{"formula": "As6BiK3Se12", "sg": "P-3, #147", "xc": "r2SCAN+rVV10", "nearest neighbours (As–Se) [Å]": 2.35, "nearest neighbours (Bi–Se) [Å]": 2.97, "nearest neighbours (K–Se) [Å]": 3.26}
{"formula": "IrMg2Zn", "sg": "Pmmn, #59", "xc": "DFT-r2SCAN", "nearest neighbours (Mg–Zn) [Å]": 2.69, "nearest neighbours (Ir–Zn) [Å]": 2.73}
{"formula": "C14H14F3NO3", "sg": "P-1, #2", "xc": "r2SCAN+rVV10", "nearest neighbours (H–N) [Å]": 1.05, "nearest neighbours (C–H) [Å]": 1.08, "nearest neighbours (C–O) [Å]": 1.24, "nearest neighbours (C–F) [Å]": 1.34, "nearest neighbours (C–C) [Å]": 1.36}
{"formula": "CoLaZr", "sg": "P4/nmm, #129", "xc": "DFT-r2SCAN", "nearest neighbours (La–Co) [Å]": 2.56, "nearest neighbours (Zr–Co) [Å]": 2.61}
{"formula": "CsLi3Cl4", "sg": "Cmcm", "xc": "DFT-r2SCAN", "nearest neighbours (Li–Cl) [Å]": 2.37, "nearest neighbours (Cs–Cl) [Å]": 3.45}
{"formula": "CoMnSc", "sg": "Imma, #74", "xc": "DFT-r2SCAN", "nearest neighbours (Co–Co) [Å]": 2.49, "nearest neighbours (Mn–Co) [Å]": 2.50, "nearest neighbours (Sc–Co) [Å]": 2.81}
{"formula": "Ge4IrNi3Sc2", "sg": "P-4m2, #115", "xc": "DFT-r2SCAN", "nearest neighbours (Ni–Ge) [Å]": 2.25, "nearest neighbours (Ir–Ge) [Å]": 2.43, "nearest neighbours (Sc–Ge) [Å]": 2.96}
{"formula": "Li3NdSe6Tb2", "sg": "C2/m, #12", "xc": "DFT-r2SCAN", "nearest neighbours (Li–Se) [Å]": 2.80, "nearest neighbours (Tb–Se) [Å]": 2.87, "nearest neighbours (Nd–Se) [Å]": 2.94}
{"formula": "Al5LiSe8", "sg": "P-42m, #111", "xc": "r2SCAN+rVV10", "nearest neighbours (Al–Se) [Å]": 2.36, "nearest neighbours (Li–Se) [Å]": 2.51}
{"formula": "CaF6Te", "sg": "C2/m, #12", "xc": "DFT-r2SCAN", "nearest neighbours (Te–F) [Å]": 2.08, "nearest neighbours (Ca–F) [Å]": 2.25}
{"formula": "GeSb2Te4", "sg": "Pbam, #55", "xc": "r2SCAN+rVV10", "nearest neighbours (Sb–Te) [Å]": 2.78, "nearest neighbours (Ge–Te) [Å]": 2.92}
{"formula": "NiPu2RbSe4", "sg": "Cmcm, #63", "xc": "r2SCAN+rVV10", "nearest neighbours (Ni–Se) [Å]": 2.40, "nearest neighbours (Pu–Se) [Å]": 2.84, "nearest neighbours (Rb–Se) [Å]": 3.36}
{"formula": "Ga3Ni12Ti", "sg": "P4/mmm, #123", "xc": "DFT-r2SCAN", "nearest neighbours (Ni–Ga) [Å]": 2.49, "nearest neighbours (Ni–Ni) [Å]": 2.50, "nearest neighbours (Ti–Ni) [Å]": 2.51}
{"formula": "AgCs2F6Sr", "sg": "I4/mmm, #139", "xc": "DFT-r2SCAN", "nearest neighbours (Ag–F) [Å]": 2.07, "nearest neighbours (Sr–F) [Å]": 2.37, "nearest neighbours (Cs–F) [Å]": 3.23}
{"formula": "AsSeTm", "sg": "Pnma, #62", "xc": "DFT-r2SCAN", "nearest neighbours (As–As) [Å]": 2.56, "nearest neighbours (Tm–Se) [Å]": 2.85}
{"formula": "Zr3Co3Ge3H2", "sg": "P-62m", "xc": "DFT-r2SCAN", "nearest neighbours (Co–H) [Å]": 1.81, "nearest neighbours (Zr–H) [Å]": 2.08, "nearest neighbours (Co–Ge) [Å]": 2.50}
{"formula": "V8Al4CN3", "sg": "P-3m1", "xc": "DFT-r2SCAN", "nearest neighbours (V–C) [Å]": 2.00, "nearest neighbours (V–N) [Å]": 2.00, "nearest neighbours (V–Al) [Å]": 2.71}
{"formula": "LaFe2SiP", "sg": "I4mm", "xc": "DFT-r2SCAN", "nearest neighbours (Fe–P) [Å]": 2.31, "nearest neighbours (Fe–Si) [Å]": 2.34, "nearest neighbours (La–P) [Å]": 3.15}
{"formula": "WNi14Zn", "sg": "P4/mmm", "xc": "DFT-r2SCAN", "nearest neighbours (Ni–Ni) [Å]": 2.46, "nearest neighbours (Ni–Zn) [Å]": 2.49, "nearest neighbours (W–Ni) [Å]": 2.49}
{"formula": "Br8Cd3Li2", "sg": "C2/m, #12", "xc": "r2SCAN+rVV10", "nearest neighbours (Li–Br) [Å]": 2.50, "nearest neighbours (Cd–Br) [Å]": 2.73}
{"formula": "Co2MnV", "sg": "Fm-3m, #225", "xc": "DFT-r2SCAN", "nearest neighbours (Mn–Co) [Å]": 2.49, "nearest neighbours (V–Co) [Å]": 2.49}
{"formula": "Co3Hf2Mn", "sg": "P63/mmc, #194", "xc": "DFT-r2SCAN", "nearest neighbours (Co–Co) [Å]": 2.44, "nearest neighbours (Mn–Co) [Å]": 2.45, "nearest neighbours (Hf–Co) [Å]": 2.79}
{"formula": "Br5CaPt", "sg": "C2/c, #15", "xc": "r2SCAN+rVV10", "nearest neighbours (Pt–Br) [Å]": 2.45, "nearest neighbours (Ca–Br) [Å]": 2.88}
{"formula": "Ac2AgCsS4", "sg": "Cmcm, #63", "xc": "r2SCAN+rVV10", "nearest neighbours (Ag–S) [Å]": 2.57, "nearest neighbours (Ac–S) [Å]": 2.95, "nearest neighbours (Cs–S) [Å]": 3.46}